| Crystal | Symmetry | Case | Functional | Cell parameter along the c axis [angstrom] | Mass density [g/cm³] | Nearest-neighbor distance averaged over all atoms [angstrom] | Minimum distance from Br to its nearest neighbors [angstrom] | Maximum first-shell Br–neighbour separation r_max [angstrom] |
|---|---|---|---|---|---|---|---|---|
| OsTlBr6 | R-3m | +1.5% uniaxial strain along [11-20] | DFT-r2SCAN | 8.499 | 5.608 | 2.589 | 2.466 | 2.468 |